crystal	space group	functional	result
C7H12O4	C2	DFT-HSE06	theoretical minimum vertical gap between the valence and conduction bands 5.91 eV; theoretical band gap in the presence of spin-orbit coupling 5.87 eV
Na₂CuAs	Cmcm	DFT-HSE06	theoretical minimum vertical gap between the valence and conduction bands 1.38 eV